formula; case; functional; (3+/2+) CTL above the VBM [eV]; (3+/2+) CTL below the CBM [eV]; (2+/+) CTL above the VBM [eV]; (2+/+) CTL below the CBM [eV]; (+/−) CTL above the VBM [eV]; (+/−) CTL below the CBM [eV]
β-zirconium nitride bromide; substitutional C on the N site; HSE06; 0.32; 2.05; 0.95; 1.42; 0.96; 1.40